- Cu2HgSnTe2Se2 [C2]: the study of doping limits (r²SCAN+rVV10, against HSE06's band edges) n-type doping limit below the conduction band minimum -0.02 eV, p-type Fermi-level pinning energy above the valence-band maximum -0.05 eV
- SrCaSn [Pnma]: the study of doping limits (r²SCAN+rVV10, against HSE06's band edges) n-type doping limit below the conduction band minimum -0.78 eV, p-type Fermi-level pinning energy above the valence-band maximum -0.68 eV
- BiSiSe3 [P-31m]: the study of doping limits (r²SCAN+rVV10, against HSE06's band edges) n-type doping limit below the conduction band minimum 0.12 eV, p-type Fermi-level pinning energy above the valence-band maximum -0.21 eV
- half-Heusler LiMgSb: the study of doping limits (r²SCAN, against HSE06's band edges) n-type doping limit below the conduction band minimum 0.131 eV, p-type Fermi-level pinning energy above the valence-band maximum 0.12 eV